Simulation summary

formula; symmetry; method; result
NaRuO4; I41/a; r2SCAN+rVV10; cell volume per atom 13.0 Å3/atom
Rb3AgPdO4; #63; DFT-r2SCAN; ΔHf -1.03 eV/atom